compound	space group	functional	result	experiment
BaMo2O6	P-31m	PBEsol+DMFT	electronic heat capacity coefficient γ 37.368 mJ/(mol K²)	-
Ca2PdZn16	R3m	r2SCAN meta-GGA	energy above hull 9 meV/atom; cohesive energy 1.94 eV/atom; states at Fermi level 0.30 per eV per atom; unenhanced Sommerfeld coefficient 13.5 mJ/(mol K²); density 6.83 g/cm³	-
TiVSnS6	#146	PBEsol+DMFT	electronic heat capacity coefficient γ 8.937 mJ/(mol K²)	-
V2IrPd	#59	r2SCAN meta-GGA	energy above hull 84 meV/atom; cohesive energy 5.54 eV/atom; states at Fermi level 0.67 per eV per atom; unenhanced Sommerfeld coefficient 6.28 mJ/(mol K²); density 11.87 g/cm³; formation energy with spin-orbit coupling -0.401 eV/atom	-
ordered Pd7Sb0.5As0.5	#38	r2SCAN meta-GGA	energy above hull 60 meV/atom; cohesive energy 4.09 eV/atom; states at Fermi level 0.82 per eV per atom; unenhanced Sommerfeld coefficient 15.44 mJ/(mol K²); density 11.43 g/cm³; formation energy with spin-orbit coupling -0.160 eV/atom	-
LaRu4P12	#204	r2SCAN meta-GGA	isochoric heat capacity (50 K) 39 J/(mol K); isochoric heat capacity (100 K) 143 J/(mol K); isochoric heat capacity (200 K) 298 J/(mol K); isochoric heat capacity (298 K) 359 J/(mol K); isochoric heat capacity (600 K) 406 J/(mol K); isochoric heat capacity (1000 K) 418 J/(mol K)	-
La3Au3Zn8	#71	r2SCAN meta-GGA	energy above hull 50 meV/atom; cohesive energy 2.91 eV/atom; states at Fermi level 0.51 per eV per atom; unenhanced Sommerfeld coefficient 16.8 mJ/(mol K²); density 9.22 g/cm³; formation energy with spin-orbit coupling -0.497 eV/atom	-
Zr2TaIn	P4/mmm	r2SCAN meta-GGA	energy above hull 94 meV/atom; cohesive energy 5.60 eV/atom; states at Fermi level 0.89 per eV per atom; unenhanced Sommerfeld coefficient 8.40 mJ/(mol K²); density 9.31 g/cm³; formation energy with spin-orbit coupling -0.173 eV/atom	-
L21 TiCu2In	-	PBEsol+DMFT	electronic heat capacity coefficient γ 5.396 mJ/(mol K²)	-
Ta4Ga2C	Pbam	r2SCAN meta-GGA	energy above hull 120 meV/atom; cohesive energy 6.83 eV/atom; states at Fermi level 0.37 per eV per atom; unenhanced Sommerfeld coefficient 6.16 mJ/(mol K²); density 13.21 g/cm³; formation energy with spin-orbit coupling -0.392 eV/atom	-
L21 VCo2Al	-	PBEsol+DMFT	electronic heat capacity coefficient γ 37.280 mJ/(mol K²)	-
rocksalt barium oxide (BaO)	-	DFT (PBEsol)	mean linear thermal expansion coefficient at 300 K 15.11 10⁻⁶/K; mean Grüneisen parameter at 300 K 1.874; heat capacity at constant pressure at 300 K 48.32 J/(mol K); entropy at 298.15 K 73.70 J/(mol K)	linear thermal expansion coefficient 12.8 10⁻⁶/K, Grüneisen parameter 1.555 (rock salt, 280 K), heat capacity 47.78 J/(mol K), standard entropy 70.43 J/(mol K)
CoSbS3	#62	r2SCAN meta-GGA	vibrational entropy (50 K) 14.5 J/(mol K); vibrational entropy (100 K) 41.5 J/(mol K); vibrational entropy (200 K) 96.0 J/(mol K); vibrational entropy (298 K) 138.0 J/(mol K); vibrational entropy (600 K) 220.0 J/(mol K); vibrational entropy (1000 K) 282.5 J/(mol K)	-
doubly substituted Ni3Al (Ni → Cu at 5 of 15 Ni sites, Al → Sn at 2 of 5 Al sites)	-	r2SCAN meta-GGA	volume change on forming from the elements -10.2 %; heat of formation -0.266 eV/atom; energy above competing phases 0.039 eV/atom	-
Ba2RuMgN	P4/mmm	PBEsol+DMFT	electronic heat capacity coefficient γ 7.335 mJ/(mol K²)	-
Nb3Ti2Mo	#38	PBEsol+DMFT	electronic heat capacity coefficient γ 26.940 mJ/(mol K²)	-